Calculated properties

hexagonal silver antimonide (Ag5Sb) (space group P-62m) by r²SCAN => imaginary part of the dielectric constant due to interband transitions at 3 eV 7.6, imaginary part of the dielectric constant due to interband transitions at 5 eV 4.3
hexagonal gallium aluminum nitride (GaAl2N3) (space group P63mc), +0.5% biaxial strain parallel to (0001) by PET-OMat-S (machine-learned potential) => atomic volume 11 A^3/atom
langasite-type Sr3Al3NbSi2O14 by r²SCAN => computed Eg 4.5 eV
calcium(111) contact to boron arsenide (111)B by r2SCAN+rVV10 with HSE06 band edges (remark: this method failed a lab check: a barrier's change between two metals on one substrate) => n-type barrier height 0.496 eV, p-type barrier height 1.26 eV
orthorhombic ScNiRuZn intermetallic (space group Pmmm) by r²SCAN (remark: metallic, and in good metals electrons carry most of the heat) => Pugh's ratio B/G 2.21, longitudinal sound velocity 5.59 km s⁻¹, shear wave velocity 2.97 km s⁻¹, Debye velocity 3.32 km s⁻¹, Debye temperature TD 410 K, minimum lattice thermal conductivity 1.1 W/(m·K)
O3-NaRhO2 (space group R-3m), vacant O site, under the most favorable growth conditions for the defect by r2SCAN with HSE06 band edges => formation energy with the Fermi level at midgap 1.02 eV
Hf2CrAl (space group P4/mmm) by r²SCAN => magnetic moment on the hafnium atom -0.13 μ_B, magnetic moment on the chromium atom 1.14 μ_B
InGaO3(11-20)/PZT 50/50 (110) [perovskite (100)] by r2SCAN+rVV10 with HSE06 band edges => ΔEv (InGaO3 relative to Pb2ZrTiO6) -1.29 eV
BaB2Se6 (space group Cmce) by r²SCAN => computed Eg (direct) 2.07 eV
orthorhombic Y5RuIr2 intermetallic (space group Pbam) by r²SCAN => L* 77, CIELAB red-green coordinate a* 0.00, CIELAB b* (+ yellow, − blue) -2, chroma C* 2
orthorhombic Zr5Ti intermetallic (space group Amm2) by r²SCAN => atomic volume 22 A^3/atom
trigonal Ge2As2Se5 (space group P-3m1), valence-band holes by HSE06 + spin-orbit coupling => (S²σ/τ)_max at T = 300 K 19 ×10¹⁰ W/(m K² s), (S²σ/τ)_max at T = 600 K 50 ×10¹⁰ W/(m K² s), (S²σ/τ)_max at T = 900 K 73 ×10¹⁰ W/(m K² s)